First-principles data

At the MACE-MPA-0 (machine-learned potential) level, LiC (I41/acd) shows a unit cell volume of 377.8 Å³ and a number of atoms in the cell of 32.
At the DFT (PBEsol) level, Mo3WO6 (R3) shows a unit cell volume (hexagonal axes) of 311.5 Å³ and a number of formula units Z of 3.
According to r²SCAN+U, Ba4Co3O9 (Cm) has a unit cell volume of 458.6 Å³ and a number of formula units Z of 2.
According to HISS, TaPd (Pm-3m, #221) has a unit cell volume (2 atoms) of 32.95 Å³ and a volume per atom of 16.47 Å³.
At the DFT (LDA) level, Ca2CdAl7 (P4mm, #99) shows a unit cell volume (Z = 1) of 201.5 Å³.
According to PET-MAD-S 1.6+D3(BJ) (machine-learned potential), SnSSe (P-3m1) has a unit cell volume (6 atoms) of 146.6 Å³ and a volume per atom of 24.43 Å³.
According to DFT (PBE), PrRe2Fe6Ni4 (Immm, #71) has a unit cell volume of 346.1 Å³ and a number of atoms in the cell of 26.
At the DFT (r2SCAN) level, FrCuO (Cmcm, #63) shows a unit cell volume of 325.6 Å³ and a number of formula units Z of 4.
According to DFT (r2SCAN), GaBPSb (R3m) has a unit cell volume (hexagonal axes, 12 atoms) of 231.1 Å³ and a volume per atom of 19.26 Å³.
According to PET-OMat-S (machine-learned potential), Pt5Zn4Ga (P4/mmm, #123) has a unit cell volume of 147.3 Å³ and a number of formula units Z of 1.
According to PET-OMAD-S (machine-learned potential), ScSnSe2I (I-4m2, #119) has a unit cell volume of 323.6 Å³ and a number of formula units Z of 2.
At the GFN1-xTB (tight binding) level, wurtzite BP shows a unit cell volume (4 atoms) of 47.93 Å³.